Calculated properties

Within r²SCAN, Ag2Zn5Ga5 (space group C2/m) is found to have a NN Ag–Ga separation of 2.60 Å, a NN Ag–Zn separation of 2.62 Å and a NN Zn–Ga separation of 2.64 Å.
Within r²SCAN, rhombohedral Mn$_{3}$FeTe$_{6}$ (space group #146) is found to have a NN Fe–Te separation of 2.75 Å and a NN Mn–Te separation of 2.76 Å.